{"compound": "Nb2O2F3(001)", "space_group": "C2/c", "system": "slab thickness = 13.4 Å", "method": "SOGGA", "density of states within about 0.2 eV of the Fermi level [states/eV per atom]": 0.326}
{"compound": "Hf2VMo2", "space_group": "R-3m", "method": "r2SCAN", "density of states within about 0.2 eV of the Fermi level [states/eV per atom]": 1.035}
{"compound": "PtPd5GeSi2(010)", "space_group": "Amm2", "system": "slab thickness = 11.2 Å", "method": "PBEsol", "density of states within about 0.2 eV of the Fermi level [states/eV per atom]": 0.265}
{"compound": "ZrV2SeS5", "space_group": "Cm", "method": "LDA", "density of states within about 0.2 eV of the Fermi level [states/eV per atom]": 0.605, "spin polarisation near the Fermi level [%]": 51.27, "largest spin moment on one atom [μB]": 0.840}
{"compound": "Ga2Au2Sn", "space_group": "P3m1", "method": "r2SCAN", "remark": "doubtful", "density of states within about 0.2 eV of the Fermi level [states/eV per atom]": 0.424}
{"compound": "VTaSi", "space_group": "P4/nmm", "method": "r2SCAN", "density of states within about 0.2 eV of the Fermi level [states/eV per atom]": 0.703, "Drude plasma energy (mean over directions) [eV]": 3.966, "Drude plasma energy (in the basal plane) [eV]": 4.480, "Drude plasma energy (along c) [eV]": 2.654, "resistivity times mean free path, ρλ (mean over directions) [10⁻¹⁶ Ω m²]": 12.90, "resistivity times mean free path, ρλ (in the basal plane) [10⁻¹⁶ Ω m²]": 10.74}
{"compound": "Ca2AgCd", "space_group": "Fm-3m", "method": "LDA", "density of states within about 0.2 eV of the Fermi level [states/eV per atom]": 0.830, "mean Fermi velocity [10⁵ m/s]": 5.519}
{"compound": "RuNi2Cu2(10-11)", "space_group": "R-3m", "system": "slab thickness = 6.6 Å", "method": "PBEsol", "density of states within about 0.2 eV of the Fermi level [states/eV per atom]": 1.275}